Simulation summary

We ran HSE06 on RbRaF6 (P-3) (remark: doubtful: it includes the strain energy of another functional's geometry) and found that its energy relative to the Pm-3 ordering is -164.7 meV per atom.